| formula | space group | theory | remark | result |
|---|---|---|---|---|
| Hf₂MoC₃ | P6₃/mmc, no. 194 | DFT (r2SCAN) | - | magnetic moment 0.00 μB/formula unit |
| CaCu5-type ThNi₅ | - | DFT (r2SCAN) | - | net magnetic moment 1.36 μB/formula unit |
| K₃Sc(O₂)₃ | P6₃/m, no. 176 | DFT (r2SCAN) | - | net moment 0.00 μB/formula unit |
| Ag8SF6 | R-3 | r2SCAN+rVV10 | - | magnetic moment per formula unit 0.00 μB |
| CsBiMoSe₅ | P3, no. 143 | DFT (r2SCAN) | - | magnetic moment 0.00 μB/formula unit |
| LuPb₃ | I4/mmm, no. 139 | DFT (r2SCAN) | - | total magnetic moment 0.00 μB per formula unit |
| Zr₆Os₆FeGa₁₆ | Fm3̄m, no. 225 | DFT (PBE) | another spin order may be lower | total spin moment 0.64 μB/formula unit |
| cubic Cs₂AgCrCl₆ | - | r2SCAN+U+rVV10 | - | total moment μ_tot 0.00 μB per formula unit |
| LaRhIn | P-62m | DFT (r2SCAN) | - | total spin moment 0.00 μB/formula unit |
| Co₂P (dicobalt phosphide) | P6̄2m, no. 189 | DFT (PBE) | - | total spin moment 1.08 μB per formula unit |
| BaTe (barium telluride) | P3̄m1, no. 164 | r2SCAN+rVV10 | - | total moment μ_tot 0.00 μB per formula unit |
| CuBO₂ | Cc, no. 9 | hybrid DFT (HSE06) | - | net moment 0.00 μB/formula unit |
| W2AlC | P-6m2 | DFT (r2SCAN) | - | total magnetic moment per formula unit 0.00 μB |
| ErIrGe3 | I4mm | PBEsol+SOC | other calculations of this phase find no net moment | total magnetic moment per formula unit 2.32 μB |
| Cr₁₁Se₁₈ | P2/m, no. 10 | DFT (r2SCAN) | - | total moment μ_tot 32.00 μB per formula unit |
| MgZn2S3 | Cmc21 | DFT (r2SCAN) | - | magnetic moment per formula unit 0.00 μB |
| La₂TiNiO₆ | Fm3̄m, no. 225 | vdW-DF-cx | another spin order may be lower | total spin moment 2.0 μB per formula unit |
| FeAu₂ | C2/m, no. 12 | DFT (r2SCAN) | - | magnetic moment 0.00 μB per formula unit |
| Li₇W₅O₁₆ | Cm, no. 8 | r2SCAN+U+rVV10 | the magnetic order is undecided | net moment per formula unit 1.00 μB |
| Sc₂MoAl₃ | R3̄m, no. 166 | DFT (r2SCAN) | the magnetic order is undecided | net moment m per formula unit 0.00 Bohr magnetons |
| TiAu4ZnGa2 | P4/mmm | DFT (r2SCAN) | - | total spin moment 0.00 μB per formula unit |
| ZnGaPS | R3m | hybrid DFT (HSE06) | - | total magnetic moment 0.00 μB per formula unit |
| Cd₂PbAs₂ | P3̄m1, no. 164 | DFT (r2SCAN) | - | magnetic moment 0.00 μB/formula unit |
| MnIr₂Sn | Fm3̄m, no. 225 | hybrid DFT (HSE06) | another spin order may be lower | net moment 5.03 μB/formula unit |